formula & symmetry & method & result \\
\hline
Zr-Cu compound Zr3Cu & No. 221 & r2SCAN meta-GGA & volume of the conventional unit cell (Z = 1) 79.62 Å³ \\
CsFe2O3(OH) & P21 & DFT (PBE) & volume of the conventional unit cell 296.5 Å³; number of atoms in the cell 16 \\
GdDyCu2O2Se2 & P4mm & r2SCAN meta-GGA & volume of the conventional unit cell 131.8 Å³; number of formula units Z 1 \\
Zr3GeO8 & No. 121 & r2SCAN meta-GGA & volume of the conventional unit cell 263.9 Å³; number of atoms in the cell 24 \\
sodium radium phosphide (Na4RaP2) & No. 166 & r²SCAN+SOC & volume of the conventional unit cell (hexagonal axes) 550.6 Å³; number of atoms in the cell 21; volume per atom 26.22 Å³ \\
K3O(N3) & P4/mmm & r²SCAN+rVV10 & volume of the conventional unit cell 145.4 Å³; number of formula units Z 1 \\
Al6TcSi16SeO48 & No. 1 & r²SCAN+rVV10 & volume of the conventional unit cell 877.0 Å³; number of atoms in the cell 72 \\
Si3Ge2Sn & No. 156 & DFT-LDA & volume of the conventional unit cell 274.2 Å³; number of formula units Z 2; volume per atom 22.85 Å³ \\
Ba-Ni-Cu compound BaNi2Cu3 & No. 191 & SG4 & volume of the conventional unit cell 91.23 Å³; number of atoms in the cell 6 \\
tantalum tungsten rhenium sulfide (TaW2ReS8) & No. 8 & vdW-DF3-opt2 & volume of the conventional unit cell 432.0 Å³; number of formula units Z 2 \\
Bi5SbSeTe8 & No. 8 & PBE+D3(BJ) & volume of the conventional unit cell (Z = 2) 974.6 Å³ \\
Sc-Co-Ni-Bi compound Sc3CoNi2Bi3 & No. 44 & r2SCAN meta-GGA & volume of the conventional unit cell (18 atoms) 361.1 Å³ \\
Fe-Co-Ni compound FeCoNi & No. 107 & EAM (force field) & volume of the conventional unit cell (6 atoms) 67.22 Å³ \\
W (tungsten) & - & DFT (PBEsol) & volume of the conventional unit cell (2 atoms) 31.32 Å³; volume per atom 15.66 Å³ \\
Cs3SrCu4(SO4)8 & No. 1 & r²SCAN+U & volume of the conventional unit cell 692.6 Å³; number of formula units Z 1 \\
sodium calcium yttrium fluoride (NaCaY2F9) & No. 139 & r²SCAN0 & volume of the conventional unit cell (104 atoms) 1362 Å³; volume per atom 13.10 Å³ \\
CaWN2 & P63/mmc & DFT (PBE) & volume of the conventional unit cell 91.04 Å³; number of formula units Z 2; volume per atom 11.38 Å³ \\
barium nickel beryllium arsenide (BaNi4BeAs3) & No. 63 & r2SCAN meta-GGA & volume of the conventional unit cell 556.6 Å³; number of atoms in the cell 36 \\
lanthanum silver silicide (La2AgSi) & No. 47 & r2SCAN meta-GGA & volume of the conventional unit cell (Z = 1) 106.1 Å³ \\
strontium magnesium hydride (Sr6Mg7H26) & No. 12 & r2SCAN meta-GGA & volume of the conventional unit cell (78 atoms) 922.0 Å³ \\
CsIrP & P4/nmm & r2SCAN meta-GGA & volume of the conventional unit cell (Z = 2) 193.4 Å³ \\
gallium aluminum sulfide (GaAlS3) & No. 160 & r²SCAN+rVV10 & volume of the conventional unit cell (hexagonal axes) 293.9 Å³; number of formula units Z 3; volume per atom 19.59 Å³ \\
ilmenite zinc metastannate & - & DFT-LDA & volume of the conventional unit cell (hexagonal axes) 335.3 Å³; number of atoms in the cell 30 \\
AlGa3N2PAs & No. 8 & r²SCAN+SOC & volume of the conventional unit cell 252.0 Å³; number of atoms in the cell 16; volume per atom 15.75 Å³ \\
Ti-Ta-Al compound Ti3TaAl4 & No. 12 & EAM (force field) & volume of the conventional unit cell (16 atoms) 278.9 Å³; volume per atom 17.43 Å³ \\
VMo & Cmmm & r2SCAN meta-GGA & volume of the conventional unit cell 57.60 Å³; number of formula units Z 2 \\
Yb-Mn-In compound YbMnIn5 & No. 123 & LAK & volume of the conventional unit cell (Z = 1) 181.4 Å³ \\
Mg-Pt-Sn compound MgPtSn2 & No. 139 & r2SCAN meta-GGA & volume of the conventional unit cell (Z = 2) 189.0 Å³ \\
Zn-Co compound ZnCo & No. 221 & DFT (PBEsol) & volume of the conventional unit cell (2 atoms) 22.75 Å³ \\
B6As (boron subarsenide) & No. 166 & r2SCAN meta-GGA & volume of the conventional unit cell (hexagonal axes, 42 atoms) 387.2 Å³; volume per atom 9.220 Å³ \\
Ga3PAs2 & No. 9 & HSE06 hybrid DFT & volume of the conventional unit cell 527.7 Å³; number of atoms in the cell 24 \\
lithium thallium titanium fluoride (LiTlTiF6) & No. 149 & HSE06 hybrid DFT & volume of the conventional unit cell 146.8 Å³; number of formula units Z 1; volume per atom 16.31 Å³ \\